Simulation summary

Task: estimate the DFT (r2SCAN) result for Mg2O7SrTi2 (Imm2) (remark: signs depend on the cell's orientation).
Answer: nonlinear optical coefficient d33 -8.82 pm/V, nonlinear optical coefficient d31 -8.81 pm/V and nonlinear optical coefficient d32 -5.73 pm/V

Task: estimate the r2SCAN+rVV10 result for Bi5Sr3 (Fdd2).
Answer: resistivity–mean free path product along the worst axis 58.0 ×10⁻¹⁶ Ω m²

Q: What does r2SCAN+rVV10 give for Ba2Bi4CaIn2 (C2/m)?
A: The elastic stiffness C44 is 20.0 GPa, the elastic stiffness C55 is 20.1 GPa, the elastic stiffness C66 is 20.9 GPa, the elastic stiffness C15 is 3.3 GPa, the elastic stiffness C25 is -4.1 GPa and the elastic stiffness C35 is 0.6 GPa.

Task: estimate the DFT-PBEsol result for the Ni5Ta(100) surface (Cmmm) (7.2 Å film).
Answer: specific surface energy 2.8 J/m²

Task: estimate the DFT-PBEsol result for Au3NaTe4Zr (Ima2).
Answer: volume per atom 30 A^3/atom

Task: estimate the r2SCAN+SOC result for positive charge carriers (holes) in B31 rhodium silicide (remark: The undoped crystal's own electrons and holes change the coefficient by 10 μV/K or more up to 10²¹ per cm³ at 300 K, up to 10²¹ at 600 K and up to 10²¹ at 900 K, and the second set's often at heavier doping and lower temperature too. Those values, of which some even have their sign reversed, hang on the overlap, and on giving electrons and holes the same relaxation time. HSE06 gives these bands no gap).
Answer: S (600 K, doping 1e+18 cm⁻³) -20 μV K⁻¹, S (600 K, doping 1e+19 cm⁻³) -20 μV K⁻¹, S (600 K, doping 1e+20 cm⁻³) -19 μV K⁻¹ and S (600 K, doping 1e+21 cm⁻³) -12 μV K⁻¹

Q: What does r2SCAN+rVV10 shifted to the HSE06 gap give for Cs2Se4W (Pnma)?
A: The theoretical absorption onset relative to the band gap is 0.13 eV, the lowest photon energy with direct absorption coefficient α_dir ≥ 10 μm⁻¹ is 2.58 eV, the direct contribution to the absorption coefficient at 589 nm is 0.00 per μm and the maximum theoretical PV efficiency for a 0.5-micrometer-thick absorber (direct absorption only) is 14.4 %.

Task: estimate the DFT (r2SCAN) result for Co2FeZr (R-3m).
Answer: net magnetization 0.96 T and spin polarization of the density of states at the Fermi level -43 %

Q: What does HSE06+SOC give for holes in BiInF6 (R-3)?
A: The S (900 K, doping 1e+18 cm⁻³) is 789 μV K⁻¹, the S (900 K, doping 1e+19 cm⁻³) is 591 μV K⁻¹, the S (900 K, doping 1e+20 cm⁻³) is 392 μV K⁻¹ and the S (900 K, doping 1e+21 cm⁻³) is 193 μV K⁻¹.

Q: What does HSE12 give for Ca2FeHfO6 (Fm-3m) (on the lattice of Ba2HfFeO6)?
A: The magnetization M is 0.2 μ_B/atom.

Task: estimate the DFT (r2SCAN) result for ZrGe2 on top of GaAs(110).
Answer: interface energy per unit area 0.62 J/m²

Q: What does hybrid DFT (HSE06) give for interstitial C next to interstitial H in 4H-SiC (P63mc)?
A: The M_tot (q = +1) is 0 Bohr magnetons, the M_tot (q = 0) is 1 Bohr magnetons and the M_tot (q = -1) is 0 Bohr magnetons.

Task: estimate the r2SCAN+U result for Na4MnTeO6 (C2).
Answer: average Bader volume of Na 7.9 Å³, average Bader volume of Mn 10.5 Å³, average Bader volume of Te 8.8 Å³ and average Bader volume of O 15.2 Å³

Q: What does DFT (r2SCAN) give for the (110) surface of Hf2MnRh (P4/mmm) (6.7 Å film) (remark: doubtful)?
A: The specific surface energy is 2.0 J/m².

Task: estimate the r2SCAN+rVV10 with HSE06 band edges result for Cmcm ScGe2(010) on Fd-3m La2Zr2O7(110) (remark: this method failed a lab check: a barrier's change between two metals on one substrate).
Answer: E_c − E_F at the interface 1.46 eV and E_F − E_v at the interface 4.08 eV

Task: estimate the DFT (r2SCAN) result for the β-zirconium oxide phosphate(001) surface (top layer O, then P, from the bulk band edges).
Answer: surface IP 10.2 eV

Q: What does DFT (r2SCAN) give for Ti2RuSi (Fm-3m)?
A: The formation energy from the elements is -0.5 eV atom⁻¹.

Task: estimate the hybrid DFT (HSE06) result for the AgCl3Rb2(100) surface (Pnma) (top layer Rb, then Cl (out of AgCl), Rb, Cl, Ag (out of AgCl) and Cl, from the bulk band edges).
Answer: surface IP 5.1 eV

Q: What does r2SCAN+rVV10 give for Cl2NbS2 (C2/m)?
A: The shear modulus G is 19 GPa and the Young's modulus E is 47 GPa.

Task: estimate the DFT (r2SCAN) result for Al3Hf2Ir (P63/mmc).
Answer: imaginary part of the interband dielectric function at 0.5 eV 39, imaginary part of the interband dielectric function at 0.75 eV 29, imaginary part of the interband dielectric function at 1 eV 27, imaginary part of the interband dielectric function at 1.25 eV 25, imaginary part of the interband dielectric function at 1.5 eV 21 and imaginary part of the interband dielectric function at 2 eV 21

Task: estimate the DFT (r2SCAN) result for Ba3Mg9Zn2 (Immm).
Answer: ratio of absorption cross-section to particle volume for a small sphere suspended in water at wavelengths of 400 to 700 nm 23 μm²/μm³ and ratio of absorption cross-section to particle volume for a small sphere suspended in water at wavelengths of 700 to 1350 nm 5.1 μm²/μm³

Task: estimate the r2SCAN+rVV10 result for C12H15N3S (P-1).
Answer: energy above the ground-state hull 185 meV per atom, E_coh 4.72 eV atom⁻¹ and density 1.37 g/cm³

Q: What does r2SCAN+rVV10 give for vanadium oxytrifluoride (Pc)?
A: The mean onsite force constant of the vanadium atoms is 740 N/m, the mean onsite force constant of the oxygen atoms is 313 N/m and the mean onsite force constant of the fluorine atoms is 178 N/m.

Q: What does DFT (r2SCAN) give for Al4PdY (Cmcm)?
A: The reflectance at a wavelength of 450 nm is 60 %, the reflectance at a wavelength of 550 nm is 58 %, the reflectance at a wavelength of 633 nm is 60 % and the reflectance at a wavelength of 650 nm is 60 %.